We ran r2SCAN on TiNiP (No. 62) and found that its modulus of rigidity is 106 GPa, its E-modulus is 271 GPa, its Poisson coefficient is 0.28, its mass density is 6.19 g/cm^3, its incompressibility K is 204 GPa and its universal anisotropy factor A_U is 0.08.
When NpB₄ (No. 127) (wavelength: 350, thickness: 10) is calculated with r2SCAN, the lowest of the three principal plasma energies is 2.35 eV, the principal plasma energy ratio ħω_p,mid/ħω_p,max is 0.91, the reflectivity at 350 nm is 36 %, the localised surface plasmon Q factor (−ε_1/ε_2) for 350 nm light is 0.00, the L* colour parameter is 71 and the red–green coordinate a* is 1.
When the (11-21) facet of Y₃Pt₅ (No. 189) is calculated with r2SCAN, the γ_surf is 1.34 J m-2.
We ran r2SCAN on Tl2Pu3TeO12 (C2) and found that its cohesive energy (E_coh) is 4.90 eV per atom, its mass density is 7.42 g/cm^3 and its E_form (SOC) is -2.154 eV per atom.
When the (101) facet of SrIrPdGaSn (No. 129) (PdGa-terminated, with Ir beneath) is calculated with r2SCAN, the vacuum work function is 4.58 eV.
When Ba₃Zn₂In (No. 123) is calculated with r2SCAN, the mean atoms-in-molecules (AIM) basin volume for Ba is 31.4 Å3, the mean atoms-in-molecules (AIM) basin volume for Zn is 37.2 Å3 and the mean atoms-in-molecules (AIM) basin volume for In is 44.5 Å3.
We ran r2SCAN with HSE06 band edges on interstitial carbon in alpha-Al₄SiC₄ (in the growth limit that most favours this defect) (remark: further charges may be stable) and found that its defect formation energy with E_F halfway between the VBM and CBM is 3.53 eV.
When Mo2Cr21C6 (Fm-3m) is calculated with r2SCAN, the saturation magnetic polarisation J_s is 0.047 T and the spin polarisation at the Fermi level is -1 %.